Simulation summary

Calculations on LiGaGe [P6_3mc, No. 186] with GGA-PBE yield a magnetic moment of 0.0 μ_B/atom.
Calculations on AuI [P4/nmm, No. 129] with HSE06+D3 yield a magnetic moment of 0.0 μ_B/atom.